Computed values

DFT-r2SCAN predicts that tetragonal Ti3Pd5 in P4/mmm, #123 has a volume of the conventional unit cell (8 atoms) of 122.8 Å³ and a volume per atom of 15.35 Å³. r2SCANh predicts that hexagonal Tl2TiGe3O9 in P63/m, #176 has a volume of the unit cell of 436.5 Å³ and a number of formula units Z of 2. mBEEF gives trigonal Cs2PbCl6 in P-3m1, #164 a cell volume V (9 atoms) of 305.0 Å³. DFT-HSE06 predicts that tetragonal CuCdHgAlS4 in I-4, #82 has a conventional cell volume of 349.0 Å³ and a number of formula units Z of 2. DFT-PBEsol predicts that monoclinic Hf3VAlSi3 in Pm, #6 has a conventional cell volume of 130.0 Å³, a number of atoms in the cell of 8 and a volume per atom of 16.24 Å³. DFT-HSE06 predicts that ScGe2SbSe5 in Cm has a unit cell volume (Z = 2) of 457.1 Å³. DFT-r2SCAN predicts that tetragonal HfCu2Si2 in I4/mmm, #139 has a conventional cell volume of 140.2 Å³ and a number of atoms in the cell of 10. SevenNet-l3i5 (machine-learned potential) predicts that rhombohedral Rh3Pb2Se2 in R-3m, #166 has a unit cell volume (hexagonal axes, 21 atoms) of 434.9 Å³ and a volume per atom of 20.71 Å³. DFT-r2SCAN gives cubic Co4GaS8 in F-43m, #216 a unit cell volume (52 atoms) of 865.3 Å³. DFT-PBE gives monoclinic Cu2Al2Se3Te in C2, #5 a conventional cell volume of 379.3 Å³ and a number of formula units Z of 2. PET-OMat-S (machine-learned potential) gives cubic Mg6Si2N in Fm-3m, #225 a unit cell volume (Z = 4) of 614.1 Å³. SevenNet-l3i5 (machine-learned potential) predicts that tetragonal ZrPt5Cu2 in I4/mmm, #139 has a volume of the conventional unit cell (16 atoms) of 242.1 Å³. DFT-HSE06 predicts that monoclinic Zn3Cd2HgTe6 in Cm, #8 has a volume of the unit cell of 769.6 Å³ and a number of atoms in the cell of 24. PET-MAD-S 1.6 (machine-learned potential) predicts that monoclinic Cs4Pb4I7Cl5 in Pm, #6 has a volume of the conventional unit cell of 840.5 Å³ and a number of formula units Z of 1. DFT-PBEsol predicts that rhombohedral NaSbSe2 in R-3m, #166 has a cell volume (hexagonal axes) of 304.4 Å³, a number of atoms in the cell of 12 and a volume per atom of 25.37 Å³. DFT-r2SCAN gives trigonal Ga3Al2BN6 in P3m1, #156 a unit-cell volume (Z = 1) of 122.2 Å³.